Computed values

At the DFT (r2SCAN) level, orthorhombic Nb2Al3 (Fdd2) shows a reflectance (λ = 450 nm) of 49 %, a reflectance (λ = 550 nm) of 48 %, a reflectance (λ = 633 nm) of 48 % and a reflectance (λ = 650 nm) of 48 %. According to DFT (r2SCAN), monoclinic HgZnS2 (Cm) (remark: signs depend on the cell's orientation) has a purely electronic Pockels coefficient r42 of 2.54 pm/V, a purely electronic Pockels coefficient r11 of -3.43 pm/V, a purely electronic Pockels coefficient r23 of 2.60 pm/V, a purely electronic Pockels coefficient r62 of 1.61 pm/V, a purely electronic Pockels coefficient r31 of 2.01 pm/V and a purely electronic Pockels coefficient r21 of 1.57 pm/V. At the DFT (r2SCAN) level, the (10-2) facet of monoclinic CuAlO(AsO4) (P2_1/c) (outermost layer O, subsurface O, from the bulk band edges) shows a conduction band minimum below the vacuum level of 5.41 eV. According to DFT-PBEsol, the (110) surface of AuZnGe (F-43m) (8.6 Å film) (remark: doubtful) has a density of states within about 0.2 eV of the Fermi energy of 0.426 states/eV per atom.